Sc2SiSe [Cmcm] by r²SCAN → second-order elastic constant C11 168 GPa, second-order elastic constant C12 48.1 GPa, second-order elastic constant C13 74.8 GPa, second-order elastic constant C22 170 GPa, second-order elastic constant C23 35.7 GPa, second-order elastic constant C33 182 GPa
tetragonal ordered Ba₀.₅Sr₀.₅Ca₂PAs [I4mm, tetragonal] by AK13 → direction-averaged optical dielectric constant 5.106, directionally averaged long-wavelength refractive index 2.260
monoclinic PuLiCsCl₅ [C2/c, monoclinic] by r²SCAN+U → net magnetization 0.22 T
T-YTaO4 [I41/a], Ti on Ta's site by r²SCAN with HSE06 band edges (remark: further charges may be stable) → unpaired electron count at charge +1 0.00, unpaired electron count at charge -1 0.00, unpaired electron count at charge -2 1
Mg4Zn2S4TeSe [Cm] by M06-HF → calculated minimum direct band gap 7.867 eV
BN(0001) [P6₃/mmc]/Si(111) [Fd-3m] stack by r²SCAN+rVV10 → shortest nearest-neighbor distance across the interface 3.01 Å
LaAgCdSb2 [P3m1], at 4 GPa by PET-OMat-S+D3(BJ) (machine-learned potential) → lowest optical-branch frequency at the BZ center (negative for an imaginary mode) 50.07 cm-1
hexagonal PdCa₂Ge₃ [P6/mmm, hexagonal], (11-20) slab, top layer a half layer of CaGe₂, then CaPdGe by r²SCAN → γ_avg 1.23 J m-2, isotropic part of the mean tensile surface stress 0.9 N/m
hexagonal Ag₂Nb₂P₆O₂₁ [P6₃/m, hexagonal] by r²SCAN → bulk modulus divided by modulus of rigidity 1.31, longitudinal sound velocity v_L 4.23 km s⁻¹, sound velocity v_T (shear mode) 2.60 km s⁻¹, mean sound velocity v_m 2.87 km s⁻¹, θ_D 349 K, lower limit of lattice thermal conductivity 0.87 W/(m·K)
LaB₆(111) [Pm-3m]/ZnO(11-20) [P6₃mc] stack by r²SCAN+rVV10 (remark: this method failed a lab check: work of separation) → W_sep 1.41 J m-2
W3MoTe6Se2 [P-6m2] by r²SCAN+rVV10 → F_vib(50 K) 29 meV atom⁻¹, F_vib(100 K) 25 meV atom⁻¹, F_vib(200 K) 4 meV atom⁻¹, F_vib(298 K) -27 meV atom⁻¹, F_vib(600 K) -166 meV atom⁻¹, F_vib(1000 K) -409 meV atom⁻¹
tetragonal W₇Ge₃ [P4/nmm, tetragonal] by r²SCAN → heat of formation 0.07 eV atom⁻¹
Cr(100) [Im-3m]/BN(0001) [P6₃/mmc] stack by r²SCAN+rVV10 (remark: this method failed a lab check: work of separation) → W_sep 0.53 J m-2
Sr2Co2O5 [P4/mmm] by r²SCAN+U → energy above the convex hull 32 meV atom⁻¹, crystal density 5.52 g cm⁻³
cubic ordered InSb₀.₁₂₅As₀.₈₇₅ [F-43m, cubic], at T = 300 K by r²SCAN+rVV10 → cubic-to-harmonic force ratio in percent at classical thermal displacements 18, four-phonon scattering as a percentage of all scattering of heat-carrying phonons 20
hexagonal Zr₂AsTe [P6₃/mmc, hexagonal] by r²SCAN → 4d-projected electron count per Zr site in the occupied bands 3.2, centroid of the occupied Zr 4d PDOS (E_F = 0) -3.03 eV, 4s-projected electron count per As site in the occupied bands 1.5, centroid of the occupied As 4s PDOS (E_F = 0) -12.23 eV, 4p-projected electron count per As site in the occupied bands 3.7, centroid of the occupied As 4p PDOS (E_F = 0) -4.34 eV
monoclinic VPt₂Se₃ [P2₁/m, monoclinic] by r²SCAN+rVV10 → total magnetic moment per atom 0.00 μB per atom
YTe2 [P4/nmm] by r²SCAN+rVV10 → V_zz(Y) -2.87 ×10²¹ V/m², EFG asymmetry (Y) 0.00
monoclinic GaFeBi₂O₆ [P2₁/c, monoclinic] by r²SCAN+U → heat of formation -1.61 eV atom⁻¹
orthorhombic GaIrS [Pmn2₁, orthorhombic] by SOGGA (remark: without LO-TO splitting) → highest Γ-point phonon frequency 439 cm-1
trigonal AlB₂Sb₃ [P3m1, trigonal] by r²SCAN → lowest optical-branch frequency at the BZ center (negative for an imaginary mode) 56.25 cm-1
P42/mnm RuO2(110) on Fm-3m Rb2PbCl6(100) by r²SCAN+rVV10 (remark: this method failed a lab check: work of separation) → W_sep 0.43 J m-2
MnFe2Pt2Ni5 [P4/mmm] by r²SCAN → total magnetic moment per atom 1.34 μB per atom
orthorhombic ZnPd₃Ba₂ [Pmm2, orthorhombic] by r²SCAN → Ba 5d projected DOS at the Fermi level (states/eV per Ba atom) 0.41, Pd 4d projected DOS at the Fermi level (states/eV per Pd atom) 0.22, Zn 3d projected DOS at the Fermi level (states/eV per Zn atom) 0.008
orthorhombic Pt₂NiF₁₁ [Ibam, orthorhombic] by r²SCAN+U+rVV10 → net magnetization 0.19 T, spin polarization P at the Fermi energy -96 %
cubic cesium germanium bromide [Pm-3m, cubic], Ge vacancy (V_{Ge}), in equilibrium with the host's decomposition products by r²SCAN+rVV10 with HSE06 band edges (remark: By its imaginary polar vibration the perfect crystal would distort at 0 K, and these numbers are for the undistorted form; Its formation energy is below zero at every Fermi level, so either the crystal takes up this defect in bulk, or a competing phase that would limit it isn't listed) → ΔH_f (E_F = E_VBM + E_g/2) -1.65 eV
rhombohedral BaY₃B₄O₁₂ [R32, rhombohedral] by r²SCAN → heat of formation -3.13 eV atom⁻¹
monoclinic Al₂Zn₃Ag₂ [C2/m, monoclinic] by r²SCAN → CIE 1976 lightness 90, a* 0.00, yellowness (b*) -2, colour coordinate C* (CIELAB) 2
orthorhombic Sn₈ZnLa₄ [Pmm2, orthorhombic] by r²SCAN → V_zz(Zn) -0.44 ×10²¹ V/m², EFG asymmetry (Zn) 0.63, absolute value of eQV_zz/h at the zinc nucleus 1.28 MHz, highest NQR transition frequency for Zn 0.361 MHz
ReS2O9Cl [P-1] by r²SCAN+rVV10 → V_zz(Re) -12.8 ×10²¹ V/m², EFG asymmetry (Re) 0.84, absolute value of eQV_zz/h at the rhenium nucleus 599 MHz, highest NQR transition frequency for Re 163 MHz, V_zz(Cl) 17.5 ×10²¹ V/m², EFG asymmetry (Cl) 0.19
tetragonal NiTiMg [P4/nmm, tetragonal] by r²SCAN → B_0 80 GPa
melilite-type BeCa₂Si₂O₇, at T = 300 K by r²SCAN → lattice thermal conductivity (κ_l) along [100] 3.8 W/(m·K), κ_L along b 3.8 W/(m·K), LTC along the c-axis 3.0 W/(m·K)